r²SCAN+rVV10 gives the (101) surface plane of ZrSeS2 (#11) (top layer S, then Se) a mean tensile surface stress (τ11 + τ22)/2 of 0.3 N/m.
r²SCAN predicts that the (10-10) surface plane of ZnO (#186) (top layer half a plane of ZnO, then ZnO) has a mean tensile surface stress (τ11 + τ22)/2 of -1.2 N/m.
r²SCAN gives the (101) surface plane of Au2In (#139) (top layer half a plane of In, then Au) a mean tensile surface stress (τ11 + τ22)/2 of 1.1 N/m.
r²SCAN gives the (001) surface of CaLa2O4 (Pnma) (ending in O over O and Ca) a mean tensile surface stress (τ11 + τ22)/2 of 0.7 N/m.
r²SCAN predicts that the (201) surface of Hf4C3O (Cmmm) (ending in Hf4C3O over Hf4C3O) has a mean tensile surface stress (τ11 + τ22)/2 of 2.7 N/m.
r²SCAN predicts that the (10-2) surface plane of Sc7C5 (#12) (top layer C, then C and Sc) has a mean tensile surface stress (τ11 + τ22)/2 of 0.4 N/m.
r²SCAN predicts that the (101) surface plane of Y3Co4B4N3 (#139) (top layer half a plane of Y, then Co, B, N and Y) has a mean tensile surface stress (τ11 + τ22)/2 of 2.1 N/m.
r²SCAN gives the (010) surface plane of Ca2BiPtO6 (#14) (top layer O, then O and CaO) a mean tensile surface stress (τ11 + τ22)/2 of 0.5 N/m.
r²SCAN gives the (10-10) surface plane of MnFeSi (#189) (top layer Mn, then Si) a mean tensile surface stress (τ11 + τ22)/2 of 1.1 N/m.
r²SCAN predicts that the (010) surface plane of Cu2CdSiSe3S (#8) (top layer Cu, then Se) has a mean tensile surface stress (τ11 + τ22)/2 of 0.2 N/m.
r²SCAN predicts that the (103) surface plane of SrCo2Ge2 (#139) (top layer Co, then Ge) has a mean tensile surface stress (τ11 + τ22)/2 of -0.1 N/m.
r²SCAN gives the (110) surface of tolovkite (IrSbS) (P213) (ending in S over Ir) a mean tensile surface stress (τ11 + τ22)/2 of 0.6 N/m.
r²SCAN predicts that the (103) surface plane of LaRh2Si2 (#139) (top layer Rh, then Si) has a mean tensile surface stress (τ11 + τ22)/2 of 0.1 N/m.
r²SCAN+rVV10 predicts that the (001) surface of BaAg2SnSe4 (I222) (ending in AgSe2 over BaSn) has a mean tensile surface stress (τ11 + τ22)/2 of 0.8 N/m.
r²SCAN+rVV10 gives the (131) surface plane of Y6GaTe5 (#12) (top layer Y, then Y4GaTe5) a mean tensile surface stress (τ11 + τ22)/2 of 1.3 N/m.
r²SCAN gives the (110) surface plane of β-FeSi2 (top layer Si, then Si and Si) a mean tensile surface stress (τ11 + τ22)/2 of 1.1 N/m.